Computed values

Formula & Space group & Case & Functional & Remark & Result & experimental value \\
\hline
TaPdSi & P-62m & - & r2SCAN+rVV10 & - & enthalpy of formation -0.56 eV atom⁻¹ & - \\
orthorhombic LiBS$_3$ & Pnma, orthorhombic & - & r2SCAN & - & NN B–S separation 1.92 Å; NN Li–S separation 2.48 Å & - \\
monoclinic LiICl$_4$ & P2$_1$/c, monoclinic & - & r2SCAN+rVV10 & - & enthalpy of formation -0.91 eV atom⁻¹ & - \\
La5Co2 & C2/c & - & r2SCAN & - & elastic stiffness C44 12.8 GPa; elastic stiffness C55 13.8 GPa; elastic stiffness C66 10.8 GPa; elastic stiffness C15 2.3 GPa; elastic stiffness C25 -0.5 GPa; elastic stiffness C35 -7.7 GPa & - \\
chalcopyrite AlAgS$_2$ & - & S 2p, reference: 2H-TaS2, in space group 194 & r2SCAN & - & electron binding energy with the valence band edge E$_v$ taken as zero 161.22 eV; XPS binding energy shift 0.41 eV; initial-state contribution to the binding energy shift -0.49 eV; final-state contribution to the CLS 0.89 eV & - \\
tetragonal V$_2$H & I4$_1$/amd, tetragonal & - & r2SCAN & - & volume per atom 9.5 Å³/atom & - \\
2H-AlCuO$_2$ & - & -3% uniaxial strain along [1-100] & DD-RSH-CAM & - & calculated lowest direct band-gap energy E$_{dir}$ 4.979 eV & - \\
monoclinic PuPaTl$_2$Se$_4$ & P2/m, monoclinic & - & r2SCAN+rVV10 & - & calculated bandgap 0.00 eV & - \\
BiNiF6 & P312 & - & r2SCAN+U & - & μ_Bi -0.11 Bohr magnetons; μ_Ni 1.65 Bohr magnetons; μ_F -0.07 Bohr magnetons & - \\
olivine-type SnCa$_2$S$_4$ & - & p-type transport & r2SCAN+SOC & - & 600 K Seebeck coefficient when doped to 1e+18 carriers per cubic centimeter 678 uV/K; 600 K Seebeck coefficient when doped to 1e+19 carriers per cubic centimeter 480 uV/K; 600 K Seebeck coefficient when doped to 1e+20 carriers per cubic centimeter 288 uV/K; 600 K Seebeck coefficient when doped to 1e+21 carriers per cubic centimeter 119 uV/K & - \\
GaAs0.0625P0.9375/Al0.375Ga0.625P on GaP(001) & - & - & HSE06+SOC & - & barrier height for electrons going from the first layer to the second layer -0.216 eV; barrier height for holes going from the first layer to the second layer 0.277 eV; calculated band gap E$_g$ of the first layer 2.15 eV; calculated band gap E$_g$ of the second layer 2.21 eV & - \\
triclinic HgAg$_2$SiSe$_3$S & P1, triclinic & (100) slab & r2SCAN & - & γ$_{surf}$ 0.28 J/m^2 & - \\
zircon (ZrSiO$_4$) & - & Al-on-Si substitution adjacent to a La-on-Zr substitution & HSE06 & Al_Si–La_Zr(+2) can rearrange into a lower defect; the host may rearrange around Al_Si–La_Zr(+2); the host may rearrange around Al_Si–La_Zr(+1) & trap level E$_t$ − E$_v$ (+2/+1) 0.07 eV; trap depth E$_c$ − E$_t$ (+2/+1) 6.38 eV & - \\
cubic HoBa$_2$SbO$_6$ & Fm$\bar{3}$m, cubic & -1.5% biaxial strain in the (001) plane & HSE06 & not the ground state & largest on-site spin moment 3.940 Bohr magnetons & - \\
AlPS3Se & P1 & Cl substituting for S (site 2 of 3), 1 in 18 & r2SCAN & - & total spin magnetic moment of the cell 1 Bohr magnetons; largest on-site spin moment 0.254 Bohr magnetons & - \\
body-centered tetragonal In & - & - & r2SCAN & - & lattice parameter a 3.241 Å; unit cell dimension c 5.007 Å; D$_{calc}$ 7.249 g/cm^3; mean nearest-neighbor separation 3.241 Å; shortest center-to-vertex distance in the In coordination polyhedron 3.241 Å; largest In–ligand distance in the first coordination shell 3.394 Å & a = 3.251 Å (tetragonal, 298 K, body-centred cell), density = 7.3 g/cm³ (distorted fcc) \\
orthorhombic Bi$_5$Sr$_3$ & Fdd2, orthorhombic & - & r2SCAN+rVV10 & - & ρλ figure of merit along the worst transport axis 58.0 ×10⁻¹⁶ Ω m² & - \\
tetragonal ordered Ba$_{0.5}$Sr$_{0.5}$S & P4/mmm, tetragonal & - & r2SCAN+rVV10 & - & m$_h$* (ab plane) 0.75 m₀; hole eff. mass (c direction) 1.1 m₀ & - \\
orthorhombic LiCs$_2$PO$_4$ & Cmc2$_1$, orthorhombic & - & r2SCAN & - & electron effective mass 0.45 m₀ & - \\
trigonal SnPb$_5$S$_6$ & P$\bar{3}$m1, trigonal & - & PBEsol & without LO-TO splitting & highest Γ-point phonon frequency 234 1/cm & - \\
orthorhombic Zn$_3$Se$_2$Te & Imm2, orthorhombic & - & LDA & doubtful & average high-frequency dielectric constant 8.171; static refractive index n(0) averaged over directions 2.859 & - \\
tetragonal Mg$_3$BN$_3$ & P4/mmm, tetragonal & - & HSE06 & - & calculated lowest direct band-gap energy E$_{dir}$ 1.411 eV & - \\
triclinic Ga$_3$Zn$_6$Ag$_2$ & P$\bar{1}$, triclinic & - & r2SCAN & - & electric field gradient (EFG) V$_{zz}$ at silver nuclei -3.25 ×10²¹ V/m²; electric field gradient asymmetry η at the silver nucleus 0.95 & - \\
trigonal HgGeTe & P3m1, trigonal & at 300 K & r2SCAN+rVV10 & - & upper cut-off frequency enclosing 50% of the integrated spectral thermal conductivity κ(ω) 31 1/cm; upper cut-off frequency enclosing 90% of the integrated spectral thermal conductivity κ(ω) 127 1/cm & - \\